Computed values

orthorhombic Sr<sub>3</sub>Si<sub>4</sub> (space group Immm, No. 71)
functional: r²SCAN
mean atoms-in-molecules (AIM) charge on Sr: 1.28 e
mean atoms-in-molecules (AIM) charge on Si: -0.96 e

orthorhombic Au<sub>2</sub>BaP<sub>4</sub> (space group Fddd, No. 70)
functional: r²SCAN
mean atoms-in-molecules (AIM) charge on Ba: 1.49 e
mean atoms-in-molecules (AIM) charge on Au: -0.35 e
mean atoms-in-molecules (AIM) charge on P: -0.20 e

cubic PbKF<sub>3</sub> (space group P2<sub>1</sub>3, No. 198)
functional: r²SCAN
mean atoms-in-molecules (AIM) charge on K: 0.89 e
mean atoms-in-molecules (AIM) charge on Pb: 1.58 e
mean atoms-in-molecules (AIM) charge on F: -0.82 e

RbCaPO4 (space group P21/m)
functional: r²SCAN
mean atoms-in-molecules (AIM) charge on Rb: 0.89 e
mean atoms-in-molecules (AIM) charge on Ca: 1.63 e
mean atoms-in-molecules (AIM) charge on P: 3.84 e
mean atoms-in-molecules (AIM) charge on O: -1.59 e

orthorhombic C<sub>8</sub>H<sub>6</sub>CdCl<sub>2</sub>N<sub>4</sub> (space group Cmcm, No. 63)
functional: r²SCAN+rVV10
mean atoms-in-molecules (AIM) charge on Cd: 1.24 e
mean atoms-in-molecules (AIM) charge on C: 0.27 e
mean atoms-in-molecules (AIM) charge on N: -0.71 e
mean atoms-in-molecules (AIM) charge on H: 0.13 e
mean atoms-in-molecules (AIM) charge on Cl: -0.68 e

Y8RhGa2 (space group C2/m)
functional: r²SCAN
mean atoms-in-molecules (AIM) charge on Y: 1.00 e
mean atoms-in-molecules (AIM) charge on Rh: -3.12 e
mean atoms-in-molecules (AIM) charge on Ga: -2.44 e

orthorhombic Co<sub>3</sub>ErP<sub>2</sub> (space group Pmmn, No. 59)
functional: r²SCAN
mean atoms-in-molecules (AIM) charge on Er: 1.64 e
mean atoms-in-molecules (AIM) charge on Co: 0.00 e
mean atoms-in-molecules (AIM) charge on P: -0.82 e

monoclinic Pt<sub>6</sub>Pd<sub>3</sub>Ti (space group P2<sub>1</sub>/m, No. 11)
functional: r²SCAN
mean atoms-in-molecules (AIM) charge on Ti: 1.67 e
mean atoms-in-molecules (AIM) charge on Pd: 0.09 e
mean atoms-in-molecules (AIM) charge on Pt: -0.33 e

(H3O)In(HPO3)2 (space group P63mc)
functional: r²SCAN+rVV10
mean atoms-in-molecules (AIM) charge on In: 2.15 e
mean atoms-in-molecules (AIM) charge on H: 0.18 e
mean atoms-in-molecules (AIM) charge on P: 3.67 e
mean atoms-in-molecules (AIM) charge on O: -1.49 e

rhombohedral Y<sub>8</sub>GeAs<sub>3</sub>Se<sub>4</sub> (space group R-3m, No. 166)
functional: r²SCAN
mean atoms-in-molecules (AIM) charge on Y: 1.77 e
mean atoms-in-molecules (AIM) charge on Ge: -2.16 e
mean atoms-in-molecules (AIM) charge on As: -1.96 e
mean atoms-in-molecules (AIM) charge on Se: -1.53 e

GaSb2O6 (space group P42/mnm)
functional: r²SCAN
mean atoms-in-molecules (AIM) charge on Ga: 2.01 e
mean atoms-in-molecules (AIM) charge on Sb: 2.80 e
mean atoms-in-molecules (AIM) charge on O: -1.27 e

VIrSi (space group Pnma)
functional: r²SCAN
mean atoms-in-molecules (AIM) charge on V: 1.21 e
mean atoms-in-molecules (AIM) charge on Ir: -2.14 e
mean atoms-in-molecules (AIM) charge on Si: 0.93 e

monoclinic PaCoBaO<sub>5</sub> (space group C2/c, No. 15)
functional: r²SCAN+U
mean atoms-in-molecules (AIM) charge on Ba: 1.63 e
mean atoms-in-molecules (AIM) charge on Co: 1.65 e
mean atoms-in-molecules (AIM) charge on Pa: 2.97 e
mean atoms-in-molecules (AIM) charge on O: -1.25 e

orthorhombic Mo<sub>2</sub>SmTlO<sub>8</sub> (space group Pbcn, No. 60)
functional: r²SCAN
mean atoms-in-molecules (AIM) charge on Tl: 0.88 e
mean atoms-in-molecules (AIM) charge on Sm: 2.31 e
mean atoms-in-molecules (AIM) charge on Mo: 2.74 e
mean atoms-in-molecules (AIM) charge on O: -1.08 e

orthorhombic Zn<sub>3</sub>Au<sub>3</sub>Ag<sub>2</sub> (space group Immm, No. 71)
functional: r²SCAN
mean atoms-in-molecules (AIM) charge on Ag: 0.01 e
mean atoms-in-molecules (AIM) charge on Au: -0.57 e
mean atoms-in-molecules (AIM) charge on Zn: 0.56 e

Ba2BiO4 (space group P1)
functional: r²SCAN
mean atoms-in-molecules (AIM) charge on Ba: 1.55 e
mean atoms-in-molecules (AIM) charge on Bi: 2.20 e
mean atoms-in-molecules (AIM) charge on O: -1.33 e

CaMg3Pd (space group Pnma)
functional: r²SCAN
mean atoms-in-molecules (AIM) charge on Ca: 1.30 e
mean atoms-in-molecules (AIM) charge on Mg: 0.86 e
mean atoms-in-molecules (AIM) charge on Pd: -3.89 e